Computed values

Y3Cu4Si2 [C2/m] by PET-OMAD-S (machine-learned potential) → unit-cell volume 322.2 Å³, number of atoms in the cell 18
Ag₂Au₄Sr₃ [No. 12] by r2SCAN meta-GGA → cell volume V 457.6 Å³, number of formula units Z 2
LaMnO₆Sb [No. 149] by r2SCAN+U → unit cell volume (9 atoms) 119.1 Å³
ClI₂Rh [No. 12] by rVV10 → unit-cell volume 483.6 Å³, number of formula units Z 4, volume per atom 30.22 Å³